compound & symmetry & theory & result \\
\hline
CoAuSn$_{4}$ intermetallic & P4/mmm & r2SCAN & density of electronic states g(E) within roughly 0.2 eV on either side of the Fermi level 0.471 states/eV per atom; direction-averaged Drude plasma frequency 4.919 eV; intraband plasma frequency ω$_{p}$ (E ∥ ab) 4.862 eV; unscreened plasma frequency along c 5.031 eV; orientationally averaged ρλ figure of merit 15.52 10⁻¹⁶ Ω m²; ρλ figure of merit for basal-plane transport 16.41 10⁻¹⁶ Ω m² \\
K3Sc(PO4)2 & P-3 & r2SCAN & frequency of the highest phonon mode 1182 cm^-1; highest Γ-point LO phonon wavenumber 1182 cm^-1 \\